Computed values

Within derived from HSE06, and from the study of self-trapping (r²SCAN, with the carrier's self-interaction removed), with any spin-orbit correction, Na3VO4 (sodium vanadium oxide) (Pmn21) is found to have a calculated energy gap, corrected for any spin-orbit coupling, minus the depth of the self-trapped electron state below the CBM of 3.77 eV.

Within DFT (r2SCAN), Ta5Cu4Si4 (tantalum copper silicide) (I4/m) (remark: metallic, and in good metals electrons carry most of the heat) is found to have a bulk-to-shear modulus ratio of 1.82, a longitudinal wave velocity of 5.62 km/s, a transverse speed of sound of 3.17 km/s, an average sound velocity of 3.52 km/s, a T_D of 434 K and a minimal lattice thermal conductivity (k_min) of 1.1 W m-1 K-1.

Nd2O2Te (I4/mmm) was studied in DFT (r2SCAN), where its Nd–O nearest-neighbor distance equals 2.34 Å and its Nd–Te nearest-neighbor distance equals 3.54 Å.

intermetallic LaZnGa4 (P6/mmm) was studied in DFT (r2SCAN), where its calculated energy gap equals 0.0 eV.

RbKAgF6 (rubidium potassium silver fluoride) (Cm) was studied in DFT (r2SCAN), where its average on-site plus induced spin moment μ_s per Ag equals 1 μ_B.

Within DFT (r2SCAN), Li2Ca2Si2O7 (P6122) is found to have an electron effective mass m* of 0.54 m0.

Hole carriers in Mg2Cd2Te3Se (C2) was studied in HSE06 with spin–orbit coupling, where its Seebeck coefficient at 300 K and a carrier concentration of 1e+18 cm⁻³ equals 483 uV/K, its Seebeck coefficient at 300 K and a carrier concentration of 1e+19 cm⁻³ equals 294 uV/K, its Seebeck coefficient at 300 K and a carrier concentration of 1e+20 cm⁻³ equals 142 uV/K and its Seebeck coefficient at 300 K and a carrier concentration of 1e+21 cm⁻³ equals 45 uV/K.

rock-salt InSb (Fm-3m) was studied in OFR2, where its near-Fermi-level density of states (DOS, window half-width ≈ 0.4 eV) equals 0.584 states/eV per atom.

AuBeAs (gold beryllium arsenide) (P63mc) was studied in DFT-PBEsol, where its near-Fermi-level density of states (DOS, window half-width ≈ 0.2 eV) equals 0.083 states/eV per atom.

Within hybrid DFT (HSE06), F-43m CdSe(110) on F-43m InAs(110), fit 2 (remark: this method missed its lab check) is found to have a valence band offset (CdSe relative to InAs) of -0.92 eV and a conduction band offset (CdSe relative to InAs) of 0.18 eV.

orthorhombic NiGe(001) on top of tetragonal Zr3GeO8(001) was studied in r²SCAN+rVV10 with HSE06 band edges (remark: this method failed a lab check: a barrier's change between two metals on one substrate), where its electron injection barrier equals 1.58 eV and its hole injection barrier equals 4.14 eV.

intermetallic ZrPd6Au2 (P42/mnm) was studied in DFT (r2SCAN), where its zirconium 4d density of states at the Fermi energy per eV per zirconium atom equals 0.41, its palladium 4d density of states at the Fermi energy per eV per palladium atom equals 0.30 and its gold 5d density of states at the Fermi energy per eV per gold atom equals 0.10.